Simulation summary

When Ag1 Pd1 Pt1 S3 (#12) is calculated with r²SCAN+SOC, the conventional cell volume (24 atoms) is 447.4 Å³.